M'-yttrium tantalate (P2/c, monoclinic)
functional: PET-OMat-S (machine-learned potential)
unit cell volume: 151.4 Å³
number of atoms in the cell: 12

Rb₆Ge₂O₇ (P2₁/c, monoclinic)
functional: r2SCAN meta-GGA
unit cell volume: 611.4 Å³
number of atoms in the cell: 30
volume per atom: 20.38 Å³

Fr3MnH5 (I4/mcm)
functional: r²SCAN+rVV10
unit cell volume (Z = 4): 880.6 Å³

tetragonal strontium titanate
functional: r2SCAN meta-GGA
unit cell volume: 238.3 Å³
number of atoms in the cell: 20